DFT results

Sc2RuAl (P4/mmm, no. 123) (1.5 GPa) was studied in HSE, where its lowest optical phonon at the zone centre (negative if imaginary) equals 172.0 cm⁻¹.
Positive charge carriers (holes) in Bi2GeO5 (C2/c, no. 15) was studied in r2SCAN + spin-orbit coupling (remark: The holes are so heavy that they may hop rather than move in bands, which the calculation assumes), where its Seebeck coefficient at 600 K (doping 1e+18 per cm³) equals 805 μV/K, its Seebeck coefficient at 600 K (doping 1e+19 per cm³) equals 607 μV/K, its Seebeck coefficient at 600 K (doping 1e+20 per cm³) equals 408 μV/K and its Seebeck coefficient at 600 K (doping 1e+21 per cm³) equals 207 μV/K.
Within HSE, the (10-10) surface of Mg3Sc3Pd2Au (P-62m) (6.2 Å film) is found to have a density of states within about 0.2 eV of the Fermi level of 0.676 states/eV per atom.
Within r2SCAN+rVV10 with HSE06 band edges, I on Te's site in Ba2Ge2Te5 (Pna21) (site 4a at 0.08 0.7 0.55, in the growth that favours it most) is found to have a formation energy with Fermi level at valence band top (charge +1) of -0.19 eV, a formation energy with Fermi level at valence band top (charge 0) of 0.89 eV and a formation energy with Fermi level at valence band top (charge -1) of 2.04 eV.
Within PET-OMat-S (machine-learned potential), the neutral Sc vacancy (V(Sc)) (next to 3 C) in Sc8C3Se4O (R-3m, no. 166) (32-atom simulation cell, with respect to the elemental phases) is found to have a formation energy of 4.55 eV.
Ca2ScNbO6 (P2_1/c, no. 14) was studied in HSE, where its calculated least direct gap equals 4.91 eV.
The (101) surface of Y8Ti (I4/mmm) (8.8 Å film) was studied in HSE (remark: doubtful: it includes the strain energy of another functional's geometry), where its surface energy equals 0.97 J/m2.
Within r2SCAN + spin-orbit coupling, Li2VPN4 (I-4, no. 82) is found to have a valence spin splitting of 9 meV and a conduction spin splitting of 0.00 meV.
BiCuW2O8 (P-1) was studied in r2SCAN shifted to the HSE06 gap, where its refractive index at 589 nm (at 14° from c) equals 2.30, its refractive index at 589 nm (at 13° from a) equals 2.59 and its refractive index at 589 nm (at 33° from b) equals 2.78.
Within r2SCAN with HSE06 band edges, Zn on In's site in CuZn3InS5 (P1) (site 1a at 0.5 0.06 0.8) is found to have a transition level above valence band (0/-1) of 0.14 eV and a transition level below conduction band (0/-1) of 2.04 eV.
CoNi2PdN (P4/mmm) was studied in r²SCAN, where its absorption of a small sphere in water (400 to 700 nm) equals 19 μm²/μm³ and its absorption of a small sphere in water (700 to 1350 nm) equals 5.9 μm²/μm³.
Within r2SCAN+rVV10, Ti3NbS8 (R-3m, no. 166) is found to have a layer thickness between outermost nuclei of 2.89 Å, a layer strain when freed of 0.0 %, a layer spacing in the crystal of 5.95 Å and a shortest contact between layers of 3.61 Å.
Within rev-vdW-DF2, ilmenite-type LiNbO3 (R-3) (+1.5% shear strain between [1-100] and [11-20]) is found to have an energy relative to the unstrained cell of 0.454 meV/atom and a shear stress of 0.865 GPa.
Cs2CuAs (Cmcm, no. 63) was studied in r2SCAN+rVV10 shifted to the HSE06 gap, where its calculated onset above band gap equals 0.25 eV, its onset of direct absorption at 10 per μm equals 2.24 eV, its direct absorption at 589 nm equals 3.1 per μm and its efficiency of an ideal solar cell 0.5 μm thick by direct absorption equals 20.5 %.
Within GGA-PBEsol, Cu2Ga2Te3S (C2, no. 5) (temperature: 300) is found to have a lattice thermal conductivity in its best direction at 300 K by the Boltzmann equation in PBEsol of 8.46 W/(m K), a mean lattice thermal conductivity with one isotope of each element at 300 K by the Boltzmann equation in PBEsol of 8.43 W/(m K), a share of the heat-carrying phonons' scattering that is by four-phonon collisions at 300 K by the Boltzmann equation in PBEsol of 15.8 %, a free path beyond which half of the heat is carried at 300 K by the Boltzmann equation in PBEsol of 118.6 nm, a lattice thermal conductivity along a at 300 K by the Boltzmann equation in PBEsol of 8.45 W/(m K) and a lattice thermal conductivity along b at 300 K by the Boltzmann equation in PBEsol of 8.19 W/(m K).
CaNbRu (P4/nmm) was studied in r²SCAN, where its interband ε2 (0.5 eV) equals 32, its interband ε2 (0.75 eV) equals 20, its interband ε2 (1 eV) equals 19, its interband ε2 (1.25 eV) equals 23, its interband ε2 (1.5 eV) equals 18 and its interband ε2 (2 eV) equals 18.
Within r2SCAN+rVV10, Im-3m V(110) on F-43m ZnS(110) is found to have a shortest distance across of 2.35 Å and an interface dipole of 0.369 eV.
Within r²SCAN, the (001) surface of Ni4B3 (C2/c) (ending in Ni over B) is found to have a work function of 5.00 eV.
Within HSE06 + spin-orbit coupling, mobile electrons in svyatoslavite (CAS2) is found to have a Seebeck coefficient at 600 K (doping 1e+18 per cm³) of -494 μV/K, a Seebeck coefficient at 600 K (doping 1e+19 per cm³) of -298 μV/K and a Seebeck coefficient at 600 K (doping 1e+20 per cm³) of -124 μV/K.
Within r2SCAN+rVV10 shifted to the HSE06 gap, C38H36 (P-1, no. 2) is found to have an onset of direct absorption at 10 per μm of 1.89 eV.
Within r²SCAN, NbPd2Zn3 (P4/mmm) is found to have a reflectance (450 nm) of 48 %, a reflectance (550 nm) of 55 %, a reflectance (633 nm) of 64 % and a reflectance (650 nm) of 65 %.
Electrons in HgBeSe2 (I-42d) was studied in r2SCAN + spin-orbit coupling, where its Seebeck coefficient at 600 K (doping 1e+18 per cm³) equals -346 μV/K, its Seebeck coefficient at 600 K (doping 1e+19 per cm³) equals -165 μV/K and its Seebeck coefficient at 600 K (doping 1e+20 per cm³) equals -56 μV/K.
C17H12BrClN2O (P-1, no. 2) was studied in r2SCAN+rVV10, where its calculated least direct gap equals 2.73 eV.
Ba4N2HBr (R-3m) was studied in GGA-PBEsol, where its lowest optical phonon at the zone centre (negative if imaginary) equals 22.32 cm⁻¹.